Calculated properties

DFT-r2SCAN predicts that GaMg5 (P-6m2) has an energy above the convex hull of 64 meV per atom, a cohesive energy (E_coh) of 1.92 eV atom⁻¹, a DOS at the Fermi level of 0.37 per eV per atom, a bare Sommerfeld coefficient of 5.16 mJ/(mol K²) and a volumetric mass density of 2.46 g/cm3. DFT-r2SCAN predicts that BaSrAlTaO6 (F-43m) has an average linear CTE at room temperature of 7.729 ppm/K, an average Grüneisen parameter at room temperature of 1.622, a heat capacity C_p at room temperature of 196.8 J/(mol K) and a S_298.15 of 200.3 J/(mol K). DFT-r2SCAN gives Al4RhNi15 (P4/mmm) an energy above the convex hull of 42 meV per atom, a cohesive energy (E_coh) of 4.81 eV atom⁻¹, a DOS at the Fermi level of 0.72 per eV per atom, a bare Sommerfeld coefficient of 34.0 mJ/(mol K²) and a volumetric mass density of 8.18 g/cm3. DFT-r2SCAN gives Cu2Pt7Pd3 (P2/m) an energy above the convex hull of 96 meV per atom, a cohesive energy (E_coh) of 5.00 eV atom⁻¹, a DOS at the Fermi level of 1.27 per eV per atom, a bare Sommerfeld coefficient of 35.8 mJ/(mol K²), a volumetric mass density of 16.83 g/cm3 and an E_form (SOC) of -0.009 eV atom⁻¹. PBEsol+DMFT predicts that VCoGa2 (P4/mmm) has a Sommerfeld coefficient γ of 7.352 mJ/(mol K²). DFT-r2SCAN gives Fe3Al9Si (P63/mmc) an energy above the convex hull of 0.0 meV per atom, a cohesive energy (E_coh) of 4.15 eV atom⁻¹, a DOS at the Fermi level of 0.41 per eV per atom, a bare Sommerfeld coefficient of 12.5 mJ/(mol K²) and a volumetric mass density of 4.07 g/cm3. PBEsol+DMFT gives Cr6ZrP4 (P-6m2) a Sommerfeld coefficient γ of 35.75 mJ/(mol K²). PBEsol+DMFT gives Ti6Al2PN (C2/m) a Sommerfeld coefficient γ of 20.79 mJ/(mol K²). DFT-r2SCAN gives RhMo (P4/mmm) a S_298.15 of 63.40 J/(mol K). r²SCAN, quasi-harmonic to first order, at constant pressure, with the electrons' part, if any predicts that V2TaC2 (R-3m) has a C_p(300 K) from r2SCAN of 94.5 J/(mol K). PBEsol+DMFT gives Al5Co (P-3m1) a Sommerfeld coefficient γ of 13.572 mJ/(mol K²). DFT-r2SCAN gives Al5TaTi2 (I4/mmm) an energy above the convex hull of 60 meV per atom, a cohesive energy (E_coh) of 4.79 eV atom⁻¹, a DOS at the Fermi level of 0.58 per eV per atom, a bare Sommerfeld coefficient of 10.96 mJ/(mol K²), a volumetric mass density of 5.40 g/cm3 and an E_form (SOC) of -0.373 eV atom⁻¹. PBEsol+DMFT gives NbHfC (P3m1) a Sommerfeld coefficient γ of 8.469 mJ/(mol K²). r²SCAN+rVV10 predicts that BiGa2La (P4/mmm) has an energy above the convex hull of 152 meV per atom, a cohesive energy (E_coh) of 3.75 eV atom⁻¹, a DOS at the Fermi level of 0.31 per eV per atom, a bare Sommerfeld coefficient of 2.88 mJ/(mol K²), a volumetric mass density of 8.15 g/cm3 and an E_form (SOC) of -0.535 eV atom⁻¹. r²SCAN+rVV10 gives a-Ge30Si30Se40 (remark: a learned potential made the glass) a phonon contribution to the entropy at room temperature of 3.98 k_B per atom and a zero-point vibrational energy of 38.1 meV per atom. PET-OMAD-S (machine-learned potential) gives TiPtSi (P-62m) a lowest zone-center optical phonon frequency (negative if imaginary) of 79.40 cm-1, an average linear CTE at room temperature of 9.482 ppm/K, an average Grüneisen parameter at room temperature of 2.111, a heat capacity C_p at room temperature of 68.37 J/(mol K) and a S_298.15 of 86.76 J/(mol K). DFT-r2SCAN predicts that EuOsRhSi2 (I-4m2) has an energy above the convex hull of 0.0 meV per atom, a cohesive energy (E_coh) of 5.89 eV atom⁻¹, a DOS at the Fermi level of 0.62 per eV per atom, a bare Sommerfeld coefficient of 7.35 mJ/(mol K²), a volumetric mass density of 9.64 g/cm3 and an E_form (SOC) of -0.873 eV atom⁻¹. DFT-r2SCAN predicts that SrBON (P21/c) has a constant-volume heat capacity (Cv, 50 K) of 11.6 J/(mol K), a constant-volume heat capacity (Cv, 100 K) of 29.6 J/(mol K), a constant-volume heat capacity (Cv, 200 K) of 50.0 J/(mol K), a constant-volume heat capacity (Cv, 298 K) of 63.2 J/(mol K), a constant-volume heat capacity (Cv, 600 K) of 84.4 J/(mol K) and a constant-volume heat capacity (Cv, 1000 K) of 93.2 J/(mol K). DFT-r2SCAN predicts that orthorhombic VCuLiO4 has a constant-volume heat capacity (Cv, 50 K) of 14.7 J/(mol K), a constant-volume heat capacity (Cv, 100 K) of 50.4 J/(mol K), a constant-volume heat capacity (Cv, 200 K) of 103.6 J/(mol K), a constant-volume heat capacity (Cv, 298 K) of 130.9 J/(mol K), a constant-volume heat capacity (Cv, 600 K) of 160.3 J/(mol K) and a constant-volume heat capacity (Cv, 1000 K) of 168.7 J/(mol K). DFT-r2SCAN gives AlLu2Si2 (Immm) an energy above the convex hull of 0.0 meV per atom, a cohesive energy (E_coh) of 5.05 eV atom⁻¹, a DOS at the Fermi level of 0.44 per eV per atom, a bare Sommerfeld coefficient of 5.20 mJ/(mol K²) and a volumetric mass density of 7.62 g/cm3. DFT-r2SCAN gives Hf5Ti (Imm2) an energy above the convex hull of 33 meV per atom, a cohesive energy (E_coh) of 6.05 eV atom⁻¹, a DOS at the Fermi level of 0.70 per eV per atom, a bare Sommerfeld coefficient of 9.90 mJ/(mol K²), a volumetric mass density of 12.22 g/cm3 and an E_form (SOC) of 0.028 eV atom⁻¹. PBEsol+DMFT predicts that Lu2IrCo (P4/mmm) (at 5 GPa) has a Sommerfeld coefficient γ of 9.636 mJ/(mol K²). r²SCAN+U predicts that Tc2FeBa3O9 (P-3m1) has an energy above the convex hull of 0.0 meV per atom, a DOS at the Fermi level of 0.35 per eV per atom, a bare Sommerfeld coefficient of 12.3 mJ/(mol K²) and a volumetric mass density of 6.88 g/cm3. r²SCAN+rVV10 gives Ni3Te4 (R-3m) an energy above the convex hull of 43 meV per atom, a cohesive energy (E_coh) of 3.72 eV atom⁻¹, a DOS at the Fermi level of 0.48 per eV per atom, a bare Sommerfeld coefficient of 7.91 mJ/(mol K²), a volumetric mass density of 7.79 g/cm3 and an E_form (SOC) of -0.184 eV atom⁻¹. harmonic phonons (r²SCAN+U, with PBEsol+U's Born charges) predicts that MnMgO3 (Pnma) has a ratio of upper to lower edge of the lowest phonon band gap (r2SCAN+U, 1 if no gap) of 1.04, a zero-point energy (r2SCAN+U) of 75.7 meV per atom, a r2SCAN+U vibrational entropy S_vib at 298 K of 73.5 J/(mol K) and a vibrational heat capacity C_v at 298 K from r2SCAN+U harmonic phonons of 90.0 J/(mol K). DFT-r2SCAN predicts that BaAlGeF (P4/nmm) has a 50 K vibrational entropy of 14.0 J/(mol K), a 100 K vibrational entropy of 43.6 J/(mol K), a 200 K vibrational entropy of 94.8 J/(mol K), a 298 K vibrational entropy of 130.8 J/(mol K), a 600 K vibrational entropy of 197.6 J/(mol K) and a 1000 K vibrational entropy of 248.0 J/(mol K). PBEsol+DMFT predicts that Co8Ir (I4/mmm) has a Sommerfeld coefficient γ of 86.850 mJ/(mol K²). r²SCAN, quasi-harmonic to first order, at constant pressure, with the electrons' part, if any gives Pd10Mg5Si16 (F-43m) a C_p(300 K) from r2SCAN of 704 J/(mol K). DFT-r2SCAN gives Rh4SiSb3 (Pm) an energy above the convex hull of 59 meV per atom, a cohesive energy (E_coh) of 4.82 eV atom⁻¹, a DOS at the Fermi level of 0.34 per eV per atom, a bare Sommerfeld coefficient of 6.40 mJ/(mol K²), a volumetric mass density of 9.56 g/cm3 and an E_form (SOC) of -0.559 eV atom⁻¹. DFT-r2SCAN predicts that NiPrSi2 (Cmcm) has an energy above the convex hull of 0.0 meV per atom, a DOS at the Fermi level of 0.41 per eV per atom, a bare Sommerfeld coefficient of 3.88 mJ/(mol K²) and a volumetric mass density of 6.08 g/cm3. DFT-r2SCAN predicts that Bi2O2Te (I4/mmm) has a lowest zone-center optical phonon frequency (negative if imaginary) of 24.43 cm-1, an average linear CTE at room temperature of 21.95 ppm/K, a CTE perpendicular to c at room temperature of 18.54 ppm/K, a CTE ∥ c at room temperature of 28.76 ppm/K, an average Grüneisen parameter at room temperature of 2.768 and a heat capacity C_p at room temperature of 120.20 J/(mol K). DFT-r2SCAN gives Ir3Mg2P (R-3m) an energy above the convex hull of 24 meV per atom, a cohesive energy (E_coh) of 5.21 eV atom⁻¹, a DOS at the Fermi level of 0.39 per eV per atom, a bare Sommerfeld coefficient of 5.58 mJ/(mol K²), a volumetric mass density of 11.96 g/cm3 and an E_form (SOC) of -0.500 eV atom⁻¹.